Calculated properties

r2SCAN+rVV10 run on Pm-3m NiAl(110) on P6/mmm CoSn(10-10) finished: work of separation W_sep = 2.58 J/m^2, shortest nearest-neighbor distance across the interface = 2.28 Å, contact potential difference (CPD) = 0.44 eV